DFT results

We ran r2SCAN with HSE06 band edges on a substitutional F impurity at the S site in monoclinic FePS in #14 and found that its zero phonon line (electron capture at charge +1) is 0.65 eV, its relaxation energy (electron capture at charge +1) is 0.20 eV, its mean phonon energy (electron capture at charge +1) is 41 meV, its lower bound on the Huang Rhys factor (electron capture at charge +1) is 5.0, its classical barrier to nonradiative capture (electron capture at charge +1) is 0.24 eV and its emission peak if radiative (electron capture at charge +1) is 0.44 eV.
We ran r2SCAN + SOC on valence-band holes in antiperovskite Ni₃InN (remark: The undoped crystal's own electrons and holes change the coefficient by 10 μV/K or more up to 10²¹ per cm³ at 300 K, up to 10²¹ at 600 K and up to 10²¹ at 900 K, and the second set's often at heavier doping and lower temperature too. Those values hang on the overlap, and on giving electrons and holes the same relaxation time. r2SCAN can close a real gap. HSE06 gives these bands no gap) and found that its highest power factor over relaxation time (300 K) is 1.7 ×10¹⁰ W/(m K² s), its highest power factor over relaxation time (600 K) is 4.1 ×10¹⁰ W/(m K² s) and its highest power factor over relaxation time (900 K) is 3.9 ×10¹⁰ W/(m K² s).
We ran LDA on LiRb2N in P-4m2 and found that its formation energy is 0.4 eV/atom.
When triclinic C₂₀H₁₄S₂ in #2 is calculated with r2SCAN+rVV10, the electrons per atom (filled shells, C 2p) is 3.1, the electrons per atom (filled shells, H 1s) is 0.7, the band centre from the valence band top (filled shells, H 1s) is -5.79 eV, the electrons per atom (filled shells, S 3p) is 4.1 and the band centre from the valence band top (filled shells, S 3p) is -2.31 eV.
When the (101) orthorhombic SrReO₄ surface in #60 is calculated with r2SCAN (remark: perhaps lowered by a distortion), the surface energy is 0.5 J/m2.
When monoclinic ordered GaSe₀.₅S₀.₅ in #8 is calculated with PET-OMat-S+D3(BJ) (machine-learned potential), the formation energy is -0.6 eV/atom.
We ran r2SCAN+rVV10 on triclinic (H₃O)BF₄ in #2 and found that its field gradient Vzz (B) is -0.35 ×10²¹ V/m², its field gradient's asymmetry (B) is 0.38, its quadrupole coupling size (B) is 0.348 MHz, its highest NQR line (B) is 0.178 MHz, its field gradient Vzz (O) is -14.7 ×10²¹ V/m² and its field gradient's asymmetry (O) is 0.04.
We ran HSE06+BSE on tetragonal CaMgW₂O₈ in #82 and found that its binding energy of the lowest direct exciton is 1.111 eV, its energy of the lowest bright exciton is 4.101 eV and its refractive index at 589 nm with excitons is 2.144.